Calculated properties

crystal, symmetry, system, functional, result
La2Cu2O5, Pbam, +2.4% biaxial strain in the (001) plane, DFT (r2SCAN), density of states N(E) averaged over approximately E_F ± 0.4 eV 0.244 states/eV per atom; strain energy E_s 10.27 meV atom⁻¹; mean in-plane stress (negative in compression) 5.102 GPa
MgCuSTe, Cc, -, TM, density of states N(E) averaged over approximately E_F ± 0.4 eV 0.274 states/eV per atom
Co6NiSn2Si2, P3m1, -, DFT (r2SCAN), density of states N(E) averaged over approximately E_F ± 0.4 eV 0.659 states/eV per atom; spin polarization near the Fermi level -33.25 %; maximum atom-resolved spin moment 1.663 μ_B
Cr3C2, R-3c, -, DFT (LDA), density of states N(E) averaged over approximately E_F ± 0.4 eV 1.080 states/eV per atom
BaPdZnSb2, Cmme, -, r2SCAN+rVV10, density of states N(E) averaged over approximately E_F ± 0.4 eV 0.277 states/eV per atom
SrMgZnSi2, P4/nmm, -, DFT (r2SCAN), density of states N(E) averaged over approximately E_F ± 0.4 eV 0.189 states/eV per atom; configurational energy (I-4m2 ordering taken as zero) -11.01 meV atom⁻¹
Ca2Pd4Ga3Sn, P-4m2, -, GAM, density of states N(E) averaged over approximately E_F ± 0.4 eV 0.488 states/eV per atom
TaVGe, P-62m, "Cr_V center, 1 in 9", DFT (r2SCAN), density of states N(E) averaged over approximately E_F ± 0.4 eV 0.449 states/eV per atom; spin polarization near the Fermi level -19.40 %; total spin moment per cell 11.56 μ_B; maximum atom-resolved spin moment 2.666 μ_B